We ran PBEsol on TlSrO6Br (P312) (remark: doubtful: two programs disagree under PBEsol) and found that its unit cell volume (9 atoms) is 130.9 Å³. When Cs2SrCd2S4 (cesium strontium cadmium sulfide) (C2/m) is calculated with PBEsol, the unit cell volume (Z = 2) is 527.8 Å³. When Ag4Zn2Ga5 (C2/m) is calculated with PET-OMAD-S (machine-learned potential), the unit cell volume is 357.3 Å³, the number of formula units Z is 2 and the volume per atom is 16.24 Å³. When Na2LiVO4 (sodium lithium vanadium oxide) (I-42m) is calculated with r2SCAN+D3, the unit cell volume (Z = 2) is 206.4 Å³ and the volume per atom is 12.90 Å³.